Simulation summary

With PBEsol, we obtain for WRe in Pm-3m, cubic (remark: without LO-TO splitting) a top zone-centre optical mode of 90 cm-1. With r2SCAN+rVV10, we obtain for Ba6Bi2AsN in Fm-3m, cubic a ρ_calc of 5.62 g/cm3, an energy above the lowest-energy combination of other phases of 131 meV per atom and a cohesive energy per atom of 3.68 eV/atom. With r²SCAN, we obtain for Li4OsNbO7 in P1, triclinic a heat of formation of -2.15 eV/atom. Calculations on HfMoN in P3m1, trigonal with PBEsol (remark: without LO-TO splitting) yield a top zone-centre optical mode of 572 cm-1. Calculations on a slab cut parallel to the (11-20) plane of CdZn3S4 (slab thickness of about 8 Å, indexed in the ordered cell, S atoms nearest the surface replaced with Te) with r²SCAN yield a computed lowest direct band-gap energy E_dir of 2.737 eV. With r2SCAN+rVV10, we obtain for Rb2PtCl4F2 in I4/mmm, tetragonal a magnetic moment per atom of 0.00 μB/atom. With r2SCAN+rVV10, we obtain for monoclinic Li2TiO3 a ρ_calc of 3.49 g/cm3, an energy above the lowest-energy combination of other phases of -62 meV per atom and a cohesive energy per atom of 5.70 eV/atom. As measured, it has a density of 3.42 g/cm³. With r2SCAN linear response, mean field, we obtain for CoF3 in Cmmm, orthorhombic a T_N^MFA (linear response) of 792 K. Calculations on Al4P3As in P-4m2, tetragonal with GFN1-xTB (tight binding) yield a B_0 of 69 GPa. With PBEsol, we obtain for Nb2CSi in P-6m2 an elastic stiffness c13 of 124.3 GPa, an elastic stiffness c33 of 450.6 GPa, an elastic stiffness c44 of 135.8 GPa, a direction-averaged Drude plasma frequency of 3.293 eV, an unscreened plasma energy in the basal plane of 3.606 eV and a Drude ħω_p (c-axis component) of 2.557 eV. With r2SCAN+D4, we obtain for LiIr2O3(OH)3 in Cm, monoclinic a volume per atom of 9.4 Å³/atom. Calculations on Hg2STe in P-4m2, tetragonal (uniaxially strained by +0.5% along [001]) with PBEsol yield an energy difference ΔE with respect to the unstrained lattice of 0.057 meV per atom and an applied uniaxial stress (σ > 0 for tension) of 0.119 GPa. With r²SCAN, we obtain for a neutral O vacancy in Ba2GdNbO6 in I4/m (O-rich) a defect formation energy of 6.53 eV. With PBEsol, we obtain for PtNiAl3 in P3m1 a ρ(300 K) of 5.8 μΩ-cm. With the Wannier-Mott model (on r2SCAN's masses and permittivity), we obtain for chalcopyrite CuInS2 a Wannier-Mott exciton radius of 79.9 angstrom and an exciton binding energy in the hydrogenic Wannier model of 0.010 eV. Calculations on Zn2STe in R3m, rhombohedral (under biaxial strain of +1.5% in the (0001) plane) with MACE-MPA-0+D3(BJ) (machine-learned potential) yield an energy difference ΔE with respect to the unstrained lattice of 3.586 meV per atom and a ⟨σ_∥⟩ (tension positive) of 1.592 GPa. With r²SCAN, we obtain for Ce4Ni15Al5 in Cmmm a volume per atom of 14.2 Å³/atom. Calculations on cubic SrF2 with PBEsol yield a Hill-averaged shear modulus G_H of 34.69 GPa, a VRH Young's modulus of 89.84 GPa, an elastic stiffness c11 of 125.8 GPa, an elastic stiffness c12 of 46.58 GPa and an elastic stiffness c44 of 31.74 GPa. When it is measured, the shear modulus is 34.5 GPa, the Young's modulus is 89.1 GPa (300 K, Hill average of single-crystal elastic constants), the C11 is 125 GPa (single crystal, 298 K, adiabatic), the C12 is 43.05 GPa (fluorite, single crystal, 300 K, ultrasonic) and the C44 is 31 GPa (single crystal). With PBE, we obtain for ZrGeO4 in P2/c, monoclinic a ρ_calc of 4.971 g/cm3, a mean nearest-neighbor separation of 1.933 angstrom, a lattice parameter along the a axis of 5.478 angstrom, a b-axis lattice constant of 5.503 angstrom, a c-axis lattice parameter of 5.726 angstrom and a conventional unit cell angle β of 118.1 °. Calculations on PtPbBi in F-43m, cubic with r2SCAN+rVV10 yield a ρ_calc of 13.21 g/cm3, an energy above the lowest-energy combination of other phases of 72 meV per atom, a cohesive energy per atom of 4.10 eV/atom and a Fermi-level density of states of 0.61 per eV per atom. Calculations on HfZrN2Cl2 in C2/m, monoclinic with PET-OMat-S+D3(BJ) (machine-learned potential) yield a Hill-averaged shear modulus G_H of 25.84 GPa, a VRH Young's modulus of 67.02 GPa and a Voigt-Reuss-Hill Poisson ratio ν_VRH of 0.296. With PBEsol, we obtain for Mg4TlAg3 in Im-3m, cubic a mean density of states in a window of roughly ±0.4 eV centred on E_F of 0.274 states/eV per atom, a Hill-averaged shear modulus G_H of 22.49 GPa, a VRH Young's modulus of 60.41 GPa, a highest Γ-point phonon frequency of the simulation cell of 265.0 cm-1, an excess enthalpy over a mechanical mixture of Pm-3m MgTl and Pm-3m MgAg of 32.16 meV per atom and a Voigt-Reuss-Hill Poisson ratio ν_VRH of 0.343. With PET-OMAD-S (machine-learned potential), we obtain for Ga4As3Sb in I-42m, tetragonal (remark: without LO-TO splitting) a top zone-centre optical mode of 252 cm-1. With r²SCAN, we obtain for C15 YIr2 in Fd-3m, cubic a ρ(300 K) of 74.3 μΩ-cm. Calculations on the (001) facet of Cr in Im-3m, cubic (thickness t = 7.0 Å) with PBEsol (remark: doubtful) yield a magnetic moment per atom of 0.75 μB/atom. With PBEsol, we obtain for Ca2ZnN2 in I4/mmm, tetragonal (under biaxial strain of +1.6% in the (001) plane) a strain perpendicular to the (001) plane of -0.558 %. With PBEsol, we obtain for TiTaNb2C4 in P4/mmm a ρ_calc of 8.935 g/cm3, a mean nearest-neighbor separation of 2.207 angstrom, a lattice parameter along the a axis of 4.413 angstrom, a c-axis lattice parameter of 4.415 angstrom and an average nearest-neighbor distance at the 6-coordinate Ti site of 2.207 angstrom. With r2SCAN+rVV10, we obtain for Rb2AgIrBr6 in Fm-3m, cubic a magnetic moment per atom of 0.00 μB/atom. With r²SCAN, we obtain for AlNbN2 in P6_3/mmc, hexagonal a magnetic moment per atom of 0.00 μB/atom. With r2SCAN linear response, Monte Carlo, we obtain for VHO in P4/mmm, tetragonal a T_N (linear response) of 1008 K. Calculations on Mn2ScMoO6 in P1, triclinic with r2SCAN+U yield a magnetic moment per atom of 0.00 μB/atom. Calculations on SiTeS in Cc, monoclinic with r2SCAN+rVV10 yield a heat of formation of -0.37 eV/atom.